Calculated properties

Calculations on GaPdSc (space group No. 62) with r2SCAN yield a bulk modulus of 115 GPa.
Calculations on AlBiO3 (space group No. 148) with r2SCAN yield a bulk modulus of 37 GPa.
With SevenNet-l3i5 (machine-learned potential), we obtain for Sr2Co2GaGe (space group P4mm) a bulk modulus of 47 GPa.
With PBEsol, we obtain for CuRuBa2N (space group No. 123) a bulk modulus of 64 GPa.